First-principles data

| Crystal | Symmetry | Functional | Result |
|---|---|---|---|
| TaMnIr2 | I4/mmm, #139 | r²SCAN | unit-cell volume 120.6 Å³; number of atoms in the cell 8 |
| GeF2 | P4_2/mnm, #136 | rev-vdW-DF2 | volume of the unit cell 95.04 Å³; number of atoms in the cell 6; volume per atom 15.84 Å³ |
| BaSrCa2Cu2N2 | Amm2, #38 | vdW-DF3-opt1 | unit cell volume (16 atoms) 345.2 Å³ |
| MgGa2 | I4_1/amd, #141 | r²SCAN | unit cell volume (24 atoms) 434.6 Å³ |
| CuHg3AlO5 | P21 | r²SCAN | unit cell volume (40 atoms) 592.0 Å³ |
| NbMoSe2Te2 | P-6m2, #187 | vdW-DF-cx | cell volume 140.1 Å³; number of formula units Z 1 |
| Sr3Ru2O7 | Cmc2_1, #36 | r²SCAN | unit cell volume 630.2 Å³; number of atoms in the cell 48; volume per atom 13.13 Å³ |
| FeGe2 | I4/mcm | GGA-PBEsol | unit cell volume (Z = 4) 164.6 Å³ |